First-principles data

Q: What does PBEsol give for Sn6SiO8 [F-43m, #216] (sheared by +3.38% between the [110] and [001] axes) (remark: doubtful: the cells may differ in a second way, such as a distortion that only some of them made, so their differences needn't come from the stated change)?
A: The long-wavelength refractive index n∞ averaged over polarisation directions is 2.393.

Q: What does PBEsol give for ZnBeMgTe3 [P3m1, #156]?
A: The long-wavelength refractive index n∞ averaged over polarisation directions is 2.705.